First-principles data

crawfordite (Na$_3$Sr(CO$_3$)(PO$_4$)) by DFT (r2SCAN) -> shear modulus μ 23.1 GPa, E 60.9 GPa, Poisson's ratio ν 0.32, calculated density 3.14 g/cm^3, bulk modulus under hydrostatic loading 55.9 GPa, universal anisotropy factor A$_U$ 1.3; vs measured: density 3.05 g/cm³ (crawfordite, natural sample, about 0.81 Sr per formula)
tetragonal PtCuZn$_2$ in I4/mmm by DFT (r2SCAN) -> shear modulus μ 47 GPa, E 128 GPa
Sr2Ni9Ga in Cmmm by DFT (r2SCAN) -> shear modulus μ 57.1 GPa, E 148 GPa, Poisson's ratio ν 0.30, calculated density 7.43 g/cm^3, bulk modulus under hydrostatic loading 122 GPa, universal anisotropy factor A$_U$ 0.21
orthorhombic HfAlB$_4$ in Pbam by DFT (r2SCAN) -> shear modulus μ 166 GPa, E 397 GPa
Ti2TaC3 in P-3m1 by DFT (r2SCAN) -> shear modulus μ 218 GPa, E 521 GPa
tetragonal Mo$_2$CrB$_2$ in P4/mbm by DFT-PBEsol -> shear modulus μ 200 GPa, E 498 GPa
orthorhombic LiEuAs in Pnma by DFT (r2SCAN) -> shear modulus μ 32 GPa, E 78 GPa
Ag2InGa in R3m by DFT (r2SCAN) -> shear modulus μ 9.0 GPa, E 25.9 GPa, Poisson's ratio ν 0.44, calculated density 8.79 g/cm^3, bulk modulus under hydrostatic loading 73.4 GPa, universal anisotropy factor A$_U$ 32
InSb-I by DFT (r2SCAN) -> shear modulus μ 22 GPa, E 58 GPa; vs measured: shear modulus 24.2 GPa (zincblende, isotropic polycrystal average), Young's modulus 61.9 GPa (zincblende, isotropic polycrystal average)
monoclinic Ti$_7$Br$_{16}$ in P2$_1$/c by r2SCAN+U+rVV10 -> shear modulus μ 12.2 GPa, E 30.5 GPa, Poisson's ratio ν 0.25, calculated density 4.26 g/cm^3, bulk modulus under hydrostatic loading 20.1 GPa, universal anisotropy factor A$_U$ 0.30; vs measured: Ti7Br16 (orthorhombic, Pnnm): density 4.63 g/cm³ (single crystal)
orthorhombic La$_3$CuGa$_{10}$ in Pmmm by DFT (r2SCAN) -> shear modulus μ 54.5 GPa, E 132 GPa, Poisson's ratio ν 0.21, calculated density 6.73 g/cm^3, bulk modulus under hydrostatic loading 76.1 GPa, universal anisotropy factor A$_U$ 0.23
double perovskite NiMnIn$_2$O$_6$ by r2SCAN+U -> shear modulus μ 86.8 GPa, E 227 GPa, Poisson's ratio ν 0.31, calculated density 7.00 g/cm^3, bulk modulus under hydrostatic loading 189 GPa, universal anisotropy factor A$_U$ 0.20